Simulation summary

PBEsol predicts that alpha-MoB2 (-0.5% uniaxial strain along [1-100]) has a D(E) averaged from about 0.2 eV below to about 0.2 eV above EF of 0.482 states/eV per atom, an average vF of 6.575 10⁵ m/s, an E_strain of 0.356 meV per atom and an axial stress under uniaxial loading (tensile positive) of -2.448 GPa. MACE-MPA-0 (machine-learned potential) predicts that In2SnPb (F222, orthorhombic) has a cell volume per atom of 29 A^3/atom.